| Crystal | Space group | System | Functional | Remark | Result |
|---|---|---|---|---|---|
| chalcopyrite magnesium germanium diphosphide | - | - | r²SCAN | - | κL along a at 300 K (BTE, r2SCAN) 22.54 W m-1 K-1; κph(300 K) parallel to b from the Peierls–Boltzmann equation at the r²SCAN level 22.54 W m-1 K-1; r2SCAN BTE lattice thermal conductivity along c at 300 K 25.86 W m-1 K-1; Λ50 at 300 K (phonon BTE, r2SCAN) 195.7 nm; isotropic average of the lattice thermal conductivity tensor at 300 K without isotopic disorder (phonon Boltzmann equation, r2SCAN meta-GGA) 24.98 W m-1 K-1; fractional four-phonon contribution to the inverse lifetime of heat-carrying phonons at 300 K from Boltzmann transport theory at the r2SCAN level 6.4 % |
| a-Ta0.51Ti0.28Al0.16Nb0.05Ox | - | - | r2SCAN+rVV10 | a learned potential made the glass; this method failed its lab check; its conductivities tend to be low | kAF (T = 300 K) 0.788 W m-1 K-1; thermal diffusivity at 300 K 0.340 mm²/s |
| SrZn2Ge2 | C2/m | - | r²SCAN | - | imaginary dielectric function ε2 (interband only) at 3 eV 22; imaginary dielectric function ε2 (interband only) at 5 eV 7.5 |
| NbRhIrGa | I-4m2 | - | r²SCAN | - | DOS at EF with SOC 0.25 per eV per atom |
| melilite-type Ba2MgGe2O7 | - | N-for-O substitution (NO), site 2c at 0 0.5 0.84, in the growth that favours it most | r2SCAN with HSE06 band edges | - | defect formation energy ΔHD,q (q = +1, EF = EV) 1.94 eV; defect formation energy ΔHD,q (q = 0, EF = EV) 2.83 eV; defect formation energy ΔHD,q (q = -1, EF = EV) 5.34 eV |
| Ba4As2O(110) (I4/mmm)/CaAgAs(10-10) (P-62m) heterostructure | - | - | r2SCAN+rVV10 with HSE06 band edges | - | band offset VBM(Ba4As2O) − VBM(CaAgAs) -0.734 eV |
| Cu2CdGeSeS3 | Cm, no. 8 | In-for-Cd substitution (InCd) | DD-RSH-CAM | - | (+/0) CTL above the VBM 1.85 eV; (+/0) CTL below the CBM 0.01 eV |
| CdHg5S2Te4 | P3m1, no. 156 | - | SG4 | - | minimum optical phonon frequency ω_min at the Γ point (imaginary modes negative) 14.77 cm^-1 |
| BaTe2O7 | P2_12_12_1, no. 19 | - | HSE06 | - | calculated smallest valence-to-conduction band separation at the same k-point 3.15 eV |
| Zr2In2N | R-3m, no. 166 | - | PBEsol | - | bulk modulus B0 113 GPa |
| ThTe2Br2 | C2/m, no. 12 | - | HSE06 | - | calculated bandgap in the monolayer limit 2.18 eV |
| V2Se9(110) (C2/c) covered by AlInAs2(001) (P-4m2) [zincblende (100)] | - | - | r2SCAN+rVV10 | - | interfacial work of separation 0.61 J m⁻²; shortest film–substrate distance 2.49 Å; interface dipole Δ -0.64 eV |
| Y2RuNi | P4/mmm, no. 123 | (110) slab, 4.7 Å film | PBEsol | - | average nearest-neighbour interatomic distance 2.645 Å; distance between the top and bottom atomic planes of the slab 2.567 Å; shortest interatomic distance 2.631 Å |
| Zr5Ga2Si2 | Cmce, no. 64 | - | r²SCAN | - | ρλ product along the least favorable axis 46.6 ×10⁻¹⁶ Ω m² |
| Cu2HfSe3 | C2/m, no. 12 | Gd-for-Cu substitution (GdCu), site 4i at 0.29 0 0.56, in the growth that favours it most | r2SCAN with HSE06 band edges | - | defect formation energy ΔHD,q (q = 0, EF = EV) 2.80 eV |
| KRb2InCl6 | R-3 | - | PBEsol | - | minimum optical phonon frequency ω_min at the Γ point (imaginary modes negative) 40.84 cm^-1; average electronic part of the relative permittivity 2.670; long-wavelength index of refraction (isotropic average) 1.634; linear birefringence (e-ray index minus o-ray index) 0.012 |
| Ga2Te2Se | I4_1md, no. 109 | - | HSE06 | - | V/N 35.1 Å^3/atom |
| V5Sb | Cmmm, no. 65 | - | r²SCAN | - | 11 component of the elastic stiffness tensor in Voigt notation 267 GPa; 12 component of the elastic stiffness tensor in Voigt notation 97.8 GPa; 13 component of the elastic stiffness tensor in Voigt notation 103 GPa; 22 component of the elastic stiffness tensor in Voigt notation 249 GPa; 23 component of the elastic stiffness tensor in Voigt notation 97.4 GPa; 33 component of the elastic stiffness tensor in Voigt notation 229 GPa |
| Ba3U2PuO9 | C2/m, no. 12 | - | r2SCAN+U | - | ΔEf -3.40 eV/atom |
| LiTlBr4 | I-4, no. 82 | - | HSE06 | - | calculated smallest valence-to-conduction band separation at the same k-point 2.83 eV; calculated electronic band gap Eg with SOC included 2.68 eV; calculated lowest direct bandgap including spin-orbit interaction 2.68 eV |
| ammineite (Cu(NH3)2Cl2) | - | - | r2SCAN+U+rVV10 | - | n(Cl 3p) per atom summed over filled states 5.6; centroid of the occupied Cl 3p PDOS (E_VBM = 0) -1.61 eV |
| monoclinic zirconium(IV) oxide | - | pair made of a La-for-Zr substitution and H in an interstitial position (La_Zr–H_i) | PBE0 | - | (+/0) CTL above the VBM 0.89 eV; (0/2-) CTL above the VBM 4.52 eV |
| AgZn2GaTe4 | I-42m, no. 121 | temperature: 600, bands: hse06, carriers: holes, doping: 19 | AMSET without the carriers' screening of phonons (r2SCAN's bands fitted to HSE06's, with spin-orbit coupling) | - | AMSET hole drift mobility at T = 600 K 43 cm2/V·s; AMSET-calculated p-type mobility at 600 K along the axis with the second-highest mobility 41 cm2/V·s; POP share of the total hole scattering rate at 600 K (pure crystal) 92 %; inverse hole lifetime due to polar phonons in the impurity-free crystal at 600 K 72.2 per ps; μp from AMSET at 600 K and 10¹⁹ holes/cm³ 35 cm2/V·s; p-type conductivity at p = 10¹⁹ cm⁻³ and 600 K (AMSET) 56 S/cm |
| pyrochlore In2Ir2O7 | - | - | r²SCAN | - | Curie point 247 K; mean-field estimate of the ordering temperature 344 K; θCW 344 K; spin wave (SW) bandwidth WSW 226 meV |
| BaSr2O3 | P-3m1, no. 164 | Ba-on-Sr antisite defect (BaSr), in the growth that favours it most | r2SCAN with HSE06 band edges | further charges may be stable | formation energy with the Fermi level at midgap 0.32 eV |
| ordered Sn0.5Ge0.5Te | Cm, no. 8 | - | r2SCAN+rVV10 | - | calculated E_gap 0.50 eV |
| Ti3Pt | Pm-3n, no. 223 | - | LAK | - | electronic density of states near the Fermi level (within about 0.2 eV) 1.219 states/eV per atom |
| La3Ag4Ga4 | Immm | - | r²SCAN | - | 11 component of the elastic stiffness tensor in Voigt notation 68.8 GPa; 12 component of the elastic stiffness tensor in Voigt notation 50.5 GPa; 13 component of the elastic stiffness tensor in Voigt notation 71.2 GPa; 22 component of the elastic stiffness tensor in Voigt notation 129 GPa; 23 component of the elastic stiffness tensor in Voigt notation 54.6 GPa; 33 component of the elastic stiffness tensor in Voigt notation 117 GPa |
| Pd5Au2Ga | I4/mmm, no. 139 | - | r²SCAN | - | modulus of rigidity 37.0 GPa; elastic modulus 104 GPa; Poisson ratio 0.40; density 13.4 g/cc; inverse volume compressibility 171 GPa; universal anisotropic index 2.9 |
| mercury(II) sulfate | Pmn2_1, no. 31 | - | HSE06 | - | magnetization M 0.00 μ_B/atom |
| Sn2PtS6 | P-3m1, no. 164 | - | rev-vdW-DF2 | - | elastic stiffness c33 27.50 GPa; elastic stiffness c44 12.78 GPa; polycrystalline Poisson's ratio ν (Hill average) 0.239 |
| Ta2C | Pnma | (001) surface, ending in half a plane of Ta over C, C and 4 Ta | r²SCAN | - | work function 3.92 eV |